| formula | space group | method | result |
|---|---|---|---|
| GeRuSe | Pmn21 | r²SCAN | volume per atom 17.3 Å3/atom |
| CrFe₃ | #65 | r²SCAN | resistivity × MFP, worst axis 14.6 ×10⁻¹⁶ Ω m²; transport spin polarization Pt 34 % |
| LiZn(CO3)(OH) | Pmn21 | r²SCAN | formation energy relative to the convex hull 0.0 meV atom⁻¹; cohesive energy 4.70 eV/atom; ρ 2.98 g/cm³ |
| BiGaIn₅ | #123 | r²SCAN | ħω_p (intraband, unscreened) 7.52 eV; minimum unscreened plasma energy over polarizations 6.73 eV; first (lowest) plasmon energy 11.36 eV; −Re(ε)/Im(ε) at a wavelength of 633 nm 1.6; percentage of solar radiation absorbed by an opaque slab 16 %; fraction of daylight transmitted by a 10-nm-thick film 16 % |